When MgHgSeTe [No. 25] is calculated with r2SCAN meta-GGA, the volume of the unit cell (4 atoms) is 124.4 Å³.
When Nb$_{3}$Mo$_{5}$ [No. 5] is calculated with r2SCAN meta-GGA, the volume of the unit cell (16 atoms) is 262.8 Å³ and the volume per atom is 16.42 Å³.
When KNiC$_{13}$NF$_{4}$ [No. 1] is calculated with r²SCAN+rVV10, the volume of the unit cell is 266.6 Å³, the number of atoms in the cell is 20 and the volume per atom is 13.33 Å³.
We ran SevenNet-0 (machine-learned potential) on TiNbO$_{4}$ [No. 115] and found that its volume of the unit cell (6 atoms) is 62.60 Å³.
We ran r²SCAN+D3(BJ) on PtSTe [No. 8] and found that its volume of the unit cell (18 atoms) is 412.4 Å³.
We ran r²SCAN+rVV10 on alpha-tungsten trioxide [No. 129] and found that its volume of the unit cell is 110.6 Å³, its number of formula units Z is 2 and its volume per atom is 13.83 Å³.
We ran DFT (PBEsol) on NbCo$_{2}$Al [No. 123] and found that its volume of the unit cell is 49.79 Å³ and its number of atoms in the cell is 4.
When niobium [No. 229] is calculated with DFT (PBEsol), the volume of the unit cell is 35.03 Å³, the number of atoms in the cell is 2 and the volume per atom is 17.52 Å³.
When BaAg$_{2}$GeS$_{4}$ [No. 121] is calculated with DFT (PBEsol), the volume of the unit cell is 363.8 Å³, the number of atoms in the cell is 16 and the volume per atom is 22.73 Å³.
We ran EAM (force field) on Ti$_{3}$Pd$_{5}$ [No. 123] (remark: doubtful: it relaxed to a cell whose proportions differ from the given one's by over 8%) and found that its volume of the unit cell (8 atoms) is 131.1 Å³.
When TiV$_{6}$Mn$_{2}$ [No. 12] is calculated with r²SCAN+rVV10, the volume of the unit cell is 229.3 Å³ and the number of atoms in the cell is 18.
When L12 AlPt$_{3}$ is calculated with optB88-vdW, the volume of the unit cell (4 atoms) is 60.89 Å³.
When Ti$_{2}$Pt [No. 139] is calculated with HISS+SOC, the volume of the unit cell (Z = 2) is 93.52 Å³.
We ran MACE-MPA-0 (machine-learned potential) on Y$_{2}$InN [No. 12] and found that its volume of the unit cell (Z = 2) is 168.8 Å³.
We ran r²SCAN+D3(BJ) on rhombohedral BiAlO$_{3}$ [No. 161] and found that its volume of the unit cell (hexagonal axes, Z = 6) is 329.1 Å³.
We ran MACE-MPA-0 (machine-learned potential) on ZnTl2SnP4 [I-42m] and found that its volume of the unit cell (16 atoms) is 406.8 Å³ and its volume per atom is 25.43 Å³.
When LiGe$_{2}$N$_{3}$ [No. 36] is calculated with HSE06 hybrid DFT, the volume of the unit cell (24 atoms) is 264.7 Å³.
When BaLa$_{2}$Ga$_{2}$As$_{4}$ [No. 2] is calculated with r2SCAN meta-GGA, the volume of the unit cell (Z = 2) is 501.8 Å³.
When Ta$_{4}$WRu [No. 123] is calculated with HSE06 hybrid DFT, the volume of the unit cell is 100.7 Å³ and the number of formula units Z is 1.
We ran DFT (PBE) on cubic perovskite BaNbO$_{3}$ [No. 221] and found that its volume of the unit cell (Z = 1) is 71.25 Å³.
When CaEuTi₂O₆ [I-42m] is calculated with MACE-MPA-0 (machine-learned potential), the volume of the unit cell (20 atoms) is 237.6 Å³.
When Fe2As2O7 [C2/m] is calculated with r2SCAN meta-GGA (remark: doubtful: it relaxed to a cell whose proportions differ from the given one's by over 8%), the volume of the unit cell (22 atoms) is 266.2 Å³.
We ran MACE-MPA-0 (machine-learned potential) on calcium silicon nitride [No. 64] and found that its volume of the unit cell is 415.3 Å³ and its number of atoms in the cell is 32.
We ran r2SCAN meta-GGA on Ba$_{8}$Al$_{16}$O$_{31}$ [No. 149] and found that its volume of the unit cell is 828.3 Å³, its number of formula units Z is 1 and its volume per atom is 15.06 Å³.
We ran r2SCAN meta-GGA on TiNi$_{2}$Zn [No. 123] and found that its volume of the unit cell (4 atoms) is 49.98 Å³.
When vacancy-ordered double perovskite rubidium hexachlorostannate [No. 225] is calculated with DFT (PBE), the volume of the unit cell (Z = 4) is 1117 Å³.
When TiCrSb [No. 62] is calculated with PET-OMat-S (machine-learned potential), the volume of the unit cell is 209.4 Å³ and the number of atoms in the cell is 12.
When Rn [Fm-3m] is calculated with rVV10, the volume of the unit cell is 236.1 Å³ and the number of atoms in the cell is 4.
When chalcopyrite copper gallium telluride is calculated with r²SCAN+D3, the volume of the unit cell is 429.3 Å³ and the number of formula units Z is 4.
When HfZr$_{2}$Sn$_{3}$N$_{8}$ [No. 12] is calculated with PET-OMat-S (machine-learned potential), the volume of the unit cell (28 atoms) is 383.2 Å³.
When SrAuCuGe$_{2}$ [No. 119] is calculated with PET-OMat-S (machine-learned potential), the volume of the unit cell (10 atoms) is 205.6 Å³.
When tetrafluoroethylene [No. 14] is calculated with HSE06+D3 (remark: doubtful: two programs disagree under rVV10), the volume of the unit cell is 154.2 Å³ and the number of formula units Z is 2.